r²SCAN+SOC run on In₄Se₃ (space group R3̄m, no. 166) finished: D(E) averaged from about 0.2 eV below to about 0.2 eV above EF = 0.397 states/eV per atom
r²SCAN+SOC run on Mo₄Ta₅V (space group P4/mmm, no. 123), (110) slab, 4.5 Å thick layer (remark: doubtful) finished: D(E) averaged from about 0.2 eV below to about 0.2 eV above EF = 1.171 states/eV per atom
PBEsol run on Ag₆LaSi₂ (space group P4/mmm, no. 123) finished: D(E) averaged from about 0.2 eV below to about 0.2 eV above EF = 0.405 states/eV per atom, elastic tensor component C11 = 156.6 GPa, elastic tensor component C12 = 71.05 GPa, elastic tensor component C13 = 98.83 GPa, elastic tensor component C44 = 54.02 GPa
r²SCAN run on OY₃ (space group P6₃22, no. 182), using the Sc₃O cell parameters finished: D(E) averaged from about 0.2 eV below to about 0.2 eV above EF = 0.999 states/eV per atom
LDA run on CaHgSi₂Zn (space group I4̄m2, no. 119) finished: D(E) averaged from about 0.2 eV below to about 0.2 eV above EF = 0.180 states/eV per atom
PBEsol run on Ir2CuZn (space group P4mm), +1.5% uniaxial strain along [100], other dimensions held finished: D(E) averaged from about 0.2 eV below to about 0.2 eV above EF = 0.748 states/eV per atom, mean magnitude of the group velocity on the Fermi surface = 3.492 10⁵ m/s, energy difference ΔE with respect to the unstrained lattice = 3.834 meV/atom, uniaxial tensile stress (negative in compression) = 5.886 GPa
BEEF-vdW run on BSiTi₃ (space group Cmcm, no. 63), P = 6 GPa finished: D(E) averaged from about 0.2 eV below to about 0.2 eV above EF = 0.713 states/eV per atom
MS2 run on TiV2TaSi4 (space group Pmm2) finished: D(E) averaged from about 0.2 eV below to about 0.2 eV above EF = 0.476 states/eV per atom
AM05 run on B19 MoRh finished: D(E) averaged from about 0.2 eV below to about 0.2 eV above EF = 0.765 states/eV per atom, mean magnitude of the group velocity on the Fermi surface = 5.193 10⁵ m/s
AM05 run on Cu₆InSn₂ (space group C2/m, no. 12) finished: D(E) averaged from about 0.2 eV below to about 0.2 eV above EF = 0.298 states/eV per atom
LDA run on Ge2S3Te, sheet finished: D(E) averaged from about 0.2 eV below to about 0.2 eV above EF = 0.250 states/eV per atom
optB86b-vdW run on AsFe₃ (space group P6₃/mmc, no. 194), (101̄0) slab, 8.7 Å thick layer finished: D(E) averaged from about 0.2 eV below to about 0.2 eV above EF = 0.751 states/eV per atom, spin polarization near the Fermi level = -2.85 %, max. atomic spin moment ms = 2.463 μ_B
BEEF-vdW run on Mg2Sc2Co (space group I4/mmm) finished: D(E) averaged from about 0.2 eV below to about 0.2 eV above EF = 0.537 states/eV per atom, spin polarization near the Fermi level = 5.37 %, max. atomic spin moment ms = 0.867 μ_B, E_MAE (easy axis > 0) = 0.002 meV/atom, MCA energy density (+ easy axis, − easy plane) = 0.013 MJ/m³, M_orb for the most magnetic atomic species = 0.043 μ_B
r²SCAN run on ordered Al₀.₅Ga₀.₅ (space group P6̄m2, no. 187), using the MgGa cell parameters finished: D(E) averaged from about 0.2 eV below to about 0.2 eV above EF = 0.414 states/eV per atom, mean magnitude of the group velocity on the Fermi surface = 15.27 10⁵ m/s
r²SCAN run on BiTaZn (space group I4/mmm, no. 139) finished: D(E) averaged from about 0.2 eV below to about 0.2 eV above EF = 0.313 states/eV per atom
MGGAC run on Pt₄Rh₃ (space group Immm, no. 71), P = 8 GPa finished: D(E) averaged from about 0.2 eV below to about 0.2 eV above EF = 1.614 states/eV per atom